Computed values

EuB6 (Pm-3m) by vdW-DF3-opt2 => volume of the unit cell (Z = 1) 70.70 Å³, volume per atom 10.10 Å³
delafossite CuScO2 (R-3m) by AM05 => unit-cell volume (hexagonal axes, 12 atoms) 151.8 Å³
CdY2Ag (Fm-3m) by N12 => unit cell volume 391.1 Å³, number of formula units Z 4, volume per atom 24.44 Å³
Cd2SnSe4 (Fmm2) by HSE06 => volume of the unit cell (Z = 4) 851.1 Å³, volume per atom 30.40 Å³